Simulation summary

At the r²SCAN+rVV10 level, P3121 Se(10-10) on P3121 GaPO4(0001) shows an interfacial work of separation of 0.66 J m⁻², a minimum atom–atom distance between film and substrate of 2.26 Å and an interface dipole barrier of -3.36 eV.
At the r²SCAN+rVV10 level, TaIr3 (111) on K2Pt (111) shows a minimum atom–atom distance between film and substrate of 2.58 Å and an interface dipole barrier of 4.13 eV.
According to r²SCAN+rVV10 with HSE06 band edges, a missing zirconium atom (VZr) in 1T-zirconium(IV) sulfide in #164 (at the chemical potential limit most favorable to the defect) (remark: further charges may be stable) has a formation energy E_f of the defect with charge +2 for a Fermi level at the top of the valence band of 2.98 eV, a formation energy E_f of the defect with charge +1 for a Fermi level at the top of the valence band of 3.66 eV, a formation energy E_f of the defect with charge 0 for a Fermi level at the top of the valence band of 3.23 eV, a formation energy E_f of the defect with charge -1 for a Fermi level at the top of the valence band of 4.74 eV, a formation energy E_f of the defect with charge -2 for a Fermi level at the top of the valence band of 5.47 eV and a formation energy E_f of the defect with charge -3 for a Fermi level at the top of the valence band of 7.47 eV.
At the rMS-RPBEl level, a neutral interstitial fluorine atom (F_i) in BaCuAs in #194 (24-atom cell, chemical potentials of the pure elements) (remark: doubtful: it includes the strain energy of another functional's geometry) shows a formation enthalpy of -3.27 eV.
At the r²SCAN+rVV10 level, Na3Sn4Cl12 in Im-3 shows a mean Bader atomic volume of sodium of 10.8 Å^3, a mean Bader atomic volume of tin of 20.3 Å^3 and a mean Bader atomic volume of chlorine of 34.5 Å^3.
At the PBEsol level, RbKSe in #129 shows a lowest optical-branch frequency at the BZ center (negative for an imaginary mode) of 39.53 cm⁻¹, an ε_∞ (isotropic average) of 3.753 and a long-wavelength index of refraction (isotropic average) of 1.937.
At the r²SCAN+rVV10 level, CuPtS4 in C2/c shows an average net Bader charge per Cu atom of 0.65 e, an average net Bader charge per Pt atom of 0.31 e and an average net Bader charge per S atom of -0.24 e.
At the r2SCAN level, La2YMg3 in #123 shows a dip position in the reflection spectrum of 510 nm and a R_min at the reflectivity dip of 53 %.
According to r²SCAN+U, TaV2MoO6 in #146 has an energy above the convex hull of 69 meV per atom, a ρ_calc of 6.98 g/cm3 and a ΔH_f (incl. SOC) of -2.497 eV/atom.
At the HSE06 + spin-orbit coupling level, holes in CaHI in P4/nmm shows a largest ratio of power factor to scattering time at 300 K of 5.0 ×10¹⁰ W/(m K² s), a largest ratio of power factor to scattering time at 600 K of 15 ×10¹⁰ W/(m K² s) and a largest ratio of power factor to scattering time at 900 K of 32 ×10¹⁰ W/(m K² s).
According to r²SCAN+rVV10 with HSE06 band edges, a fluorine-for-oxygen substitution (FO) in sodium dipotassium citrate in #2 (2i, frac. coords. 0.41 0.09 0.2, atomic μ fixed by the host's decomposition phases) (remark: further charges may be stable) has a formation energy ΔE_f with the Fermi level at the center of the bandgap of 1.45 eV.
At the r²SCAN+U level, AcCoIrO6 in #149 shows an incompressibility of 147 GPa.
According to r2SCAN, IrGe2 in I4/mcm (remark: metallic, and in good metals electrons carry most of the heat) has a ratio of bulk modulus to shear modulus of 3.02, a longitudinal speed of sound of 4.61 km/s, a shear wave velocity of 2.21 km/s, a Debye-averaged speed of sound of 2.48 km/s, a Debye temperature of 294 K and a lower limit of lattice thermal conductivity of 0.79 W/(m·K).
According to r2SCAN, Mg3Ag4Ga in #139 has a theoretical band-gap energy of 0.00 eV.
According to r2SCAN, Y2Zn7Ga in #115 has an incompressibility of 86 GPa.
At the WC level, AlB2N3 in Imm2 shows a theoretical direct band gap of 3.252 eV.
At the r²SCAN + spin-orbit coupling level, Fe5CoSi2 in P-4m2 shows a cobalt orbital moment m_orb for S ∥ c of 0.032 μB and a m_L(Co) with spins along the a direction of 0.035 μB.
At the HSE06 + spin-orbit coupling level, electrons in the conduction band of calcium orthostannate in #55 shows a thermopower at 600 K for a doping level of 1e+18 cm⁻³ of -461 uV/K, a thermopower at 600 K for a doping level of 1e+19 cm⁻³ of -267 uV/K and a thermopower at 600 K for a doping level of 1e+20 cm⁻³ of -102 uV/K.
At the r²SCAN+rVV10 level, C6H8CaO7 in C2/m shows a 1s-projected electron count per H site in the occupied bands of 0.4, an occupied H 1s band center relative to the valence band maximum of -7.09 eV, a 2p-projected electron count per C site in the occupied bands of 2.4, an occupied C 2p band center relative to the valence band maximum of -5.45 eV, a 2p-projected electron count per O site in the occupied bands of 4.9 and an occupied O 2p band center relative to the valence band maximum of -4.21 eV.
At the r²SCAN+U shifted to the HSE06 gap level, Sr5Ca3Mn7TiO24 in #8 shows a theoretical absorption onset relative to the band gap of 0.34 eV, an energy at which direct absorption first reaches 10 per micrometre of 2.54 eV, a direct optical absorption coefficient α at λ = 589 nm of 0.0064 per μm and a limiting efficiency of a 0.5-micrometre-thick solar cell based on the direct absorption spectrum of 13.7 %.
According to r2SCAN, La3Co2Al3 in #12 has a shear modulus μ of 31 GPa and a Young's modulus of elasticity of 81 GPa.
According to PBEsol, CuAgBr2 in P-4m2 has a Debye temperature Θ_D from the average sound velocity of 128.1 K.
According to r2SCAN, Cr4AlInB4 in #12 has a near-Fermi-level density of states (DOS, window half-width ≈ 0.4 eV) of 0.623 states/eV per atom, a frequency of the highest optical mode at Γ in the computed cell of 895.7 cm⁻¹ and an enthalpy of mixing ΔH_mix from the Cmmm end members Cr2AlB2 and Cr2InB2 of 36.97 meV per atom.
According to r2SCAN, Sr3Ga2Si in Pnma has a saturation magnetic polarisation J_s of 0.012 T and a spin polarization of the density of states at the Fermi level of 3 %.